Simulation summary

r2SCAN+U run on Ba2 O4 U1 (Pbam) finished: hull distance = 0.0 meV per atom, density = 7.34 g/cm³
r²SCAN run on Te1 Zn1, nickel interstitial migration, zinc-blende, q = 0 (remark: this method missed its lab check) finished: migration energy for three-dimensional diffusion = 0.40 eV
r²SCAN run on Mg3Cu2Zn (P4/mmm) finished: bulk modulus B_0 = 70 GPa
r²SCAN run on Mg1 Sc3 Zn8 (P3m1) finished: spectral width of the indefinite-permittivity range = 0.00 eV, average interband dielectric loss factor ε″ over the 800–2500 nm band = 51
HSE06 run on C34H30N4O12 (P-1) finished: calculated energy band gap = 2.45 eV
r²SCAN run on Pd6InTe2 (P-62m) (remark: metallic, and in good metals electrons carry most of the heat) finished: bulk/shear modulus ratio = 7.41, longitudinal sound velocity = 3.77 km/s, S-wave velocity V_S = 1.28 km/s, average acoustic velocity = 1.45 km/s, θ_D = 165 K, κ_L,min = 0.51 W/m·K
r2SCAN+rVV10 run on UBi (Pm-3m) finished: magnetic moment = 1.53 μ_B/atom
r2SCAN+rVV10 shifted to the HSE06 gap run on Ba1 Br1 Cl2 In1 (P2₁/m) finished: static index of refraction (electronic only) = 1.95, high-frequency dielectric constant ε_∞ = 3.81, RI at 589 nm = 2.03, birefringence Δn at long wavelengths = 0.030, Δn(589 nm) = 0.040, Abbe number V_d = 17
r²SCAN run on Cr1 Se4 Ti2 (C2/m) finished: bulk modulus B_0 = 66 GPa
r2SCAN+rVV10 run on Ga1 Hf1 O5 Sc1 (P2/m) finished: calculated energy band gap = 4.47 eV
r2SCAN with HSE06 band edges run on B3 Ca5 F1 O9 (Cm), nitrogen-for-oxygen substitution, crystallographic site 4b, atomic coordinates (0.43, 0.23, 0.24) finished: zero-phonon line (ZPL) for electron capture at q = 0 = 3.35 eV, Franck–Condon relaxation energy on electron trapping by the 0 charge state = 1.47 eV, ⟨ħω⟩ (e⁻ capture, initial q = 0) = 73 meV, classical barrier for electron capture by multiphonon emission at a center of charge 0 = 0.60 eV, PL peak position for radiative electron capture by the 0 charge state = 1.88 eV, photoluminescence linewidth at room temperature for recombination of a conduction-band electron with the defect in charge state 0 = 0.82 eV
PBEsol run on Fe1 Ir3 (P6₃/mmc), at the lattice parameters of WIr₃ finished: mean nearest-neighbour distance = 2.690 angstrom, Fe-site bond length averaged over the 12 nearest neighbours = 2.718 angstrom
r2SCANh run on Cd3 Mg1 Se2 Te2 (P3m1) finished: calculated energy band gap = 1.49 eV
RPBE run on B4 Pm1 (221) (P4/mbm) finished: E_ads(N) from RPBE = -1.10 eV
r²SCAN run on Ga1 Mg1 Y1 (P6₃/mmc) finished: L* (CIELAB colour) = 80, colour parameter a* = 0.00, CIELAB yellow-blue coordinate b* = -3, chroma C* = 3
r2SCAN+rVV10 run on Cs3Ca2At2Br5 (I4/mmm) finished: electron band mass = 0.33 m_0
r²SCAN run on CsNa₃P₄O₁₂·4H₂O (Imm2) finished: elastic modulus c44 = 13.2 GPa, elastic modulus c55 = 17.2 GPa, elastic modulus c66 = 19.8 GPa
optB88-vdW run on Ge11 Si1 (C222) (remark: doubtful: the gap is so narrow that the bands may be crossed or inverted) finished: calculated minimum direct band gap = 0.100 eV
r2SCAN+D3(BJ) run on Al1 Pd1 Y4 Zn2 (R-3m) finished: cell volume per atom = 22.1 A^3/atom
r2SCAN with spin–orbit coupling run on Fr1 H2 Rb1 (P4/mmm) finished: spin splitting of the valence band = 0.00 meV, spin-splitting parameter α of the valence band = 0.00 eV Å, spin-orbit-induced spin splitting in the conduction band = 0.00 meV, k-linear conduction-band spin-splitting coefficient = 0.00 eV Å
r2SCAN+U run on Fe3 Ge2 O8 (P2₁/c) finished: electron band mass = 21.00 m_0
PBEsol run on B1 ScS finished: elastic shear modulus = 59 GPa, Young's modulus E = 151 GPa
r2SCAN+rVV10 run on amorphous Nb95Al5 oxide (remark: a learned potential made the glass) finished: average cation coordination = 5.379, average nearest-neighbor bond length = 1.942 angstrom, formation energy E_f = -2.850 eV per atom
r²SCAN run on Ga2 Mn1 Ta6 (P-62m) finished: density of states at the Fermi energy including spin-orbit interaction = 0.54 per eV per atom